DFT results

K4Os2OCl10 in I4/mmm | r2SCAN shifted to the HSE06 gap + SOC | E_onset (direct absorption, α = 10/μm) 1.93 eV | limiting efficiency of a 0.5-micrometre-thick solar cell based on the direct absorption spectrum 28.6 %
Mg3TiSe5 in P21/m | r2SCAN+rVV10 | ΔH_f -1.36 eV per atom